DFT results

When Ni5GaP (space group P4/mmm) (+1% biaxial strain parallel to (100)) is calculated with PBEsol+DMFT, the Sommerfeld coefficient is 3.444 mJ/(mol K²).